Task: estimate the BEEF-vdW result for Ag2ZnSnS4 [I-42m].
Answer: unit cell volume 386.3 Å³ and number of atoms in the cell 16

Q: What does r²SCAN give for SbAl6P7 [R3m]?
A: The unit cell volume (hexagonal axes) is 911.2 Å³ and the number of formula units Z is 3.

Task: estimate the PET-OMat-S (machine-learned potential) result for Zr3AlN [Cmcm].
Answer: unit cell volume 350.9 Å³, number of atoms in the cell 20 and volume per atom 17.54 Å³

Task: estimate the rev-vdW-DF2 result for B2 VRu [Pm-3m].
Answer: unit cell volume 26.66 Å³ and number of atoms in the cell 2

Q: What does PBEsol give for K2RbBiF6 [R3]?
A: The unit cell volume (hexagonal axes, 30 atoms) is 624.4 Å³.

Q: What does HSE06+D3(BJ) give for 1T-SiTe2 [P-3m1]?
A: The unit cell volume (Z = 1) is 76.08 Å³.

Q: What does PET-MAD-S 1.6+D3(BJ) (machine-learned potential) give for ordered Bi2S1.5Te1.5 [R3m]?
A: The unit cell volume (hexagonal axes) is 901.3 Å³ and the number of atoms in the cell is 30.

Q: What does r²SCAN give for Fr5Cu4O7(O2) [P1]?
A: The unit cell volume (18 atoms) is 432.5 Å³ and the volume per atom is 24.03 Å³.